Calculated properties

Q: What does r2SCAN+rVV10 give for C15H14F2O3S (P-1)?
A: The unit cell volume (Z = 2) is 639.8 Å³ and the volume per atom is 9.140 Å³.

Task: estimate the PET-OMat-S+D3(BJ) (machine-learned potential) result for Mo₂S₃Se (Pm).
Answer: unit cell volume (6 atoms) 108.0 Å³

Q: What does DFT-r2SCAN give for Ba₂GaO₃ (P-1)?
A: The unit cell volume (48 atoms) is 983.5 Å³.

Task: estimate the DFT-PBEsol result for Rb₂MgHgF₆ (Fm-3m).
Answer: unit cell volume 628.2 Å³, number of formula units Z 4 and volume per atom 15.71 Å³

Q: What does r2SCAN+rVV10 give for MgIn2SnBr6 (R3)?
A: The unit cell volume (hexagonal axes, Z = 3) is 966.0 Å³.

Q: What does revPBE give for NiFe (Pm-3m)?
A: The unit cell volume is 23.72 Å³ and the number of atoms in the cell is 2.

Task: estimate the DFT-r2SCAN result for Ti₁₆Ga₇C₈Br (P-6m2).
Answer: unit cell volume (Z = 1) 438.4 Å³ and volume per atom 13.70 Å³

Q: What does DFT-HSE06 give for Ti3SnO8 (Immm)?
A: The unit cell volume is 258.2 Å³ and the number of atoms in the cell is 24.

Task: estimate the DFT-PBEsol result for CsRbV2N4 (F-43m).
Answer: unit cell volume 561.8 Å³ and number of formula units Z 4

Task: estimate the DFT-r2SCAN result for PbHg₃CdZn₄Sn₃O₁₆ (P1).
Answer: unit cell volume 370.2 Å³ and number of atoms in the cell 28

Task: estimate the DFT-PBE result for Cs4BiTaF12 (P-3m1).
Answer: unit cell volume (Z = 1) 433.2 Å³ and volume per atom 24.07 Å³

Q: What does r2SCAN+U+rVV10 give for MoAs₂O₇ (P2₁/c)?
A: The unit cell volume (40 atoms) is 556.8 Å³ and the volume per atom is 13.92 Å³.

Task: estimate the DFT-PBEsol result for Cd₃Hg₃Se₅Te (P3m1).
Answer: unit cell volume 353.1 Å³ and number of formula units Z 1

Q: What does r2SCAN+rVV10 give for Ga₂Te₂Se (Cc)?
A: The unit cell volume is 587.0 Å³ and the number of formula units Z is 4.

Task: estimate the DFT (LDA) result for Sn₂AsS (R-3m).
Answer: unit cell volume (hexagonal axes) 272.9 Å³, number of formula units Z 3 and volume per atom 22.74 Å³

Task: estimate the DFT-r2SCAN result for ScSeS (P2₁/c).
Answer: unit cell volume 228.8 Å³ and number of atoms in the cell 12

Task: estimate the DFT-PBEsol result for rock-salt ScN (Fm-3m).
Answer: unit cell volume 88.99 Å³ and number of atoms in the cell 8

Q: What does DFT-r2SCAN give for Sr₃Pt₂Au₂Ge₄ (Immm)?
A: The unit cell volume (22 atoms) is 500.7 Å³.

Q: What does DFT-r2SCAN give for IrCuAl₂ (Cmme)?
A: The unit cell volume is 212.6 Å³, the number of formula units Z is 4 and the volume per atom is 13.29 Å³.

Q: What does DFT (LDA) give for MoAs (P63/mmc)?
A: The unit cell volume is 124.3 Å³ and the number of atoms in the cell is 8.

Q: What does DFT-HSE06 give for LaGaN2 (P3121)?
A: The unit cell volume is 181.1 Å³ and the number of formula units Z is 3.

Q: What does MS2 give for BaSrCa2Sb2O (I4mm)?
A: The unit cell volume (14 atoms) is 406.5 Å³ and the volume per atom is 29.04 Å³.

Task: estimate the MACE-MPA-0 (machine-learned potential) result for UNi4Al (F-43m).
Answer: unit cell volume (24 atoms) 328.3 Å³ and volume per atom 13.68 Å³

Q: What does DFT-PBEsol give for Sc₂MnNi₃ (Cmmm)?
A: The unit cell volume (12 atoms) is 167.8 Å³ and the volume per atom is 13.99 Å³.